formula & space group & case & method & remark & result \\
\hline
ZrGeTe3Se & Cmc21 & positive charge carriers (holes) & HSE06 + SOC & - & (S²σ/τ)_max at T = 300 K 2.7 ×10¹⁰ W/(m K² s); (S²σ/τ)_max at T = 600 K 8.5 ×10¹⁰ W/(m K² s); (S²σ/τ)_max at T = 900 K 16 ×10¹⁰ W/(m K² s) \\
monoclinic NiP2 & C2/c & electrons & r²SCAN + SOC & The undoped crystal's own electrons and holes change the coefficient by 10 μV/K or more up to 10¹⁸ per cm³ at 600 K and up to 10¹⁹ at 900 K, and the second set's often at heavier doping and lower temperature too. Those values hang on the gap, and on giving electrons and holes the same relaxation time. r2SCAN usually makes a gap too narrow & (PF/τ)_max (300 K, abs(S) ≥ 100 μV/K) 8.7 ×10¹⁰ W/(m K² s); (PF/τ)_max (600 K, abs(S) ≥ 100 μV/K) 40 ×10¹⁰ W/(m K² s) \\
ErCuPb & P63mc & n-type carriers & r²SCAN + SOC & The undoped crystal's own electrons and holes change the coefficient by 10 μV/K or more up to 10²¹ per cm³ at 300 K, up to 10²¹ at 600 K and up to 10²¹ at 900 K, and the second set's often at heavier doping and lower temperature too. Those values hang on the overlap, and on giving electrons and holes the same relaxation time. r2SCAN can close a real gap. In the DFT code and without spin-orbit coupling, HSE06 gives these bands no gap & (S²σ/τ)_max at T = 300 K 1.9 ×10¹⁰ W/(m K² s); (S²σ/τ)_max at T = 600 K 7.8 ×10¹⁰ W/(m K² s); (S²σ/τ)_max at T = 900 K 16 ×10¹⁰ W/(m K² s) \\
SrCaMgAsP & Cmc21 & positive charge carriers (holes) & HSE06 + SOC & - & (PF/τ)_max (300 K, abs(S) ≥ 100 μV/K) 4.2 ×10¹⁰ W/(m K² s) \\
3R-zirconium dichloride & R3m & n-type carriers & r²SCAN + SOC & The undoped crystal's own electrons and holes change the coefficient by 10 μV/K or more up to 10¹⁹ per cm³ at 900 K, and the second set's often at heavier doping and lower temperature too. Those values hang on the gap, and on giving electrons and holes the same relaxation time. r2SCAN usually makes a gap too narrow. HSE06 gives these bands a gap of 1.36 eV & (S²σ/τ)_max at T = 300 K 21 ×10¹⁰ W/(m K² s); (S²σ/τ)_max at T = 600 K 46 ×10¹⁰ W/(m K² s); (S²σ/τ)_max at T = 900 K 69 ×10¹⁰ W/(m K² s) \\
Ag2BeSnS4 & I-42m & n-type carriers & HSE06 + SOC & - & (PF/τ)_max (300 K, abs(S) ≥ 100 μV/K) 2.0 ×10¹⁰ W/(m K² s); (PF/τ)_max (600 K, abs(S) ≥ 100 μV/K) 6.0 ×10¹⁰ W/(m K² s); (PF/τ)_max (900 K, abs(S) ≥ 100 μV/K) 26 ×10¹⁰ W/(m K² s) \\
FeZrTe & F-43m & n-type carriers & r²SCAN + SOC & The undoped crystal's own electrons and holes change the coefficient by 10 μV/K or more up to 10¹⁸ per cm³ at 900 K, and the second set's often at heavier doping and lower temperature too. Those values hang on the gap, and on giving electrons and holes the same relaxation time. r2SCAN usually makes a gap too narrow. HSE06 gives these bands a gap of 1.77 eV & (S²σ/τ)_max at T = 300 K 46 ×10¹⁰ W/(m K² s); (S²σ/τ)_max at T = 600 K 93 ×10¹⁰ W/(m K² s); (S²σ/τ)_max at T = 900 K 120 ×10¹⁰ W/(m K² s) \\
chalcopyrite zinc germanium phosphide & - & n-type carriers & HSE06 + SOC & - & (S²σ/τ)_max at T = 300 K 20 ×10¹⁰ W/(m K² s); (S²σ/τ)_max at T = 600 K 65 ×10¹⁰ W/(m K² s); (S²σ/τ)_max at T = 900 K 120 ×10¹⁰ W/(m K² s) \\
SrLuCuS3 & Cmcm & positive charge carriers (holes) & r²SCAN + SOC & - & (S²σ/τ)_max at T = 300 K 9.4 ×10¹⁰ W/(m K² s); (S²σ/τ)_max at T = 600 K 25 ×10¹⁰ W/(m K² s); (S²σ/τ)_max at T = 900 K 36 ×10¹⁰ W/(m K² s) \\
dolomite-type BaSn(BO3)2 & - & positive charge carriers (holes) & HSE06 + SOC & The holes are so heavy that they may hop rather than move in bands, which the calculation assumes & (S²σ/τ)_max at T = 300 K 22 ×10¹⁰ W/(m K² s); (S²σ/τ)_max at T = 600 K 21 ×10¹⁰ W/(m K² s); (S²σ/τ)_max at T = 900 K 20 ×10¹⁰ W/(m K² s) \\
MgZnTe2 & P3m1 & electrons & HSE06 + SOC & - & (PF/τ)_max (600 K, abs(S) ≥ 100 μV/K) 4.4 ×10¹⁰ W/(m K² s); (PF/τ)_max (900 K, abs(S) ≥ 100 μV/K) 10 ×10¹⁰ W/(m K² s) \\
PtGe2Te2Se2 & C2/m & electrons & r²SCAN + SOC & The undoped crystal's own electrons and holes change the coefficient by 10 μV/K or more up to 10¹⁸ per cm³ at 300 K, up to 10¹⁹ at 600 K and up to 10²⁰ at 900 K, and the second set's often at heavier doping and lower temperature too. Those values hang on the gap, and on giving electrons and holes the same relaxation time. r2SCAN usually makes a gap too narrow. HSE06 gives these bands a gap of 0.40 eV & (S²σ/τ)_max at T = 300 K 12 ×10¹⁰ W/(m K² s); (S²σ/τ)_max at T = 600 K 38 ×10¹⁰ W/(m K² s); (S²σ/τ)_max at T = 900 K 59 ×10¹⁰ W/(m K² s) \\